Computed values

formula	space group	system	theory	remark	result
SrCaF4 (strontium calcium fluoride)	R-3m	-	r²SCAN	-	high-frequency relative permittivity 2.18; ε0 − ε∞ 5.15; refractive index (RI) 1.48; optical birefringence 0.002; electronic zero-frequency reflectivity R(0) 0.037; electronic polarisability 5.97 Å³ per formula unit
CsLuS2O8	P-3m1	-	RS-DDH	-	calculated energy band gap 9.7 eV
epsilon-Co	P4132	absolute temperature 300 K	r²SCAN	-	median phonon MFP for thermal transport 2.2 nm; κ-weighted median phonon speed 1.9 km s⁻¹; median phonon scattering time for heat-carrying modes 0.91 ps
Zr-Nb-Co compound Zr3NbCo8	R3m	-	r²SCAN	metallic, and in good metals electrons carry most of the heat	B/G ratio 2.31; longitudinal sound velocity 5.71 km s⁻¹; transverse sound velocity 2.99 km s⁻¹; Debye velocity 3.35 km s⁻¹; θD 417 K; minimum lattice thermal conductivity 1.1 W m⁻¹ K⁻¹
Ac2Sn2O7 (actinium tin oxide)	Fd-3m	-	r2SCAN shifted to the HSE06 gap	-	direct absorption edge (α = 10 μm⁻¹) 5.09 eV; direct absorption coefficient at 589 nm 0.00 per μm; ideal PCE at 0.5 μm absorber thickness (direct transitions only) 0.0 %
amorphous Hf0.6Nb0.4O1.6N0.4 on GaN	-	-	r²SCAN	a learned potential made the glass	gate dielectric density 7.045 g/cm³; insulator's high-frequency relative permittivity ε∞ 4.961
HLi4N	I41/a	absolute temperature 300 K	r²SCAN	-	lattice thermal conductivity 7.8 W m⁻¹ K⁻¹; lattice thermal conductivity κl in the absence of isotopic disorder 7.9 W m⁻¹ K⁻¹; phonon thermal conductivity κph in grains of size 100 nm 6.2 W m⁻¹ K⁻¹; lattice thermal diffusivity 2.7 mm²/s; constant-volume volumetric heat capacity ρc_v 2.87 MJ/(m³ K); anharmonic phonon linewidth as a percentage of phonon frequency (weighted by heat capacity) 3.2
Mg-Al compound Mg2Al	Cmcm	-	r²SCAN	-	formation energy from the elements 0.0 eV atom⁻¹
BaMnVF7 (barium manganese vanadium fluoride)	C2/c	-	r2SCAN+U	-	Bader volume averaged over Ba sites 23.7 Å³; Bader volume averaged over Mn sites 9.6 Å³; Bader volume averaged over V sites 8.0 Å³; Bader volume averaged over F sites 13.1 Å³
C13H10CdFNO5(001) surface	P-1	terminated by H over CHF, 2 C and 2 C	r2SCAN+rVV10	-	mean of the two principal surface stresses (tension positive) 0.1 N/m
Y8NTe3S3	R-3m	-	r2SCAN+rVV10	-	ε2^inter(0.5 eV) 33; ε2^inter(0.75 eV) 32; ε2^inter(1 eV) 26; ε2^inter(1.25 eV) 20; ε2^inter(1.5 eV) 16; ε2^inter(2 eV) 10
La4STe3	R-3m	-	r2SCAN+rVV10	-	per-atom electron population of the occupied La(5d) states 2.2; per-atom electron population of the occupied La(4f) states 0.2; lanthanum 4f band centre (filled states only, Fermi level at zero) -2.11 eV; per-atom electron population of the occupied Te(5s) states 1.6; tellurium 5s band centre (filled states only, Fermi level at zero) -12.21 eV; per-atom electron population of the occupied Te(5p) states 4.4
MgZn2Te3 (magnesium zinc telluride)	Cc	missing Te atom (v_Te), site 4a: 0.37 0.24 0.63	DD-RSH-CAM	further charges may be stable	transition level (2+/0) above Ev 1.42 eV; transition level (2+/0) below Ec 1.70 eV
BaSSe	Cmcm	freestanding sheet, 2 layers thick	r2SCAN+D3(BJ)	-	cleaving energy 0.4 J/m²
BSe	P-3m1	-	vdW-DF3-opt2	doubtful: it includes the strain energy of another functional's geometry	formation energy from the elements -0.2 eV atom⁻¹
Y3Cu4Si2 (yttrium copper silicide)	C2/m	-	r²SCAN	-	per-atom electron population of the occupied Y(4d) states 2.1; yttrium 4d band centre (filled states only, Fermi level at zero) -2.50 eV; per-atom electron population of the occupied Cu(3d) states 9.7; copper 3d band centre (filled states only, Fermi level at zero) -3.33 eV; per-atom electron population of the occupied Si(3p) states 3.5; silicon 3p band centre (filled states only, Fermi level at zero) -2.61 eV